Calculated properties

compound	symmetry	functional	unit-cell volume [Å³]	number of atoms in the cell	volume per atom [Å³]
Mn1 Nb1 P1	P21/m	r²SCAN	243.2	18	13.51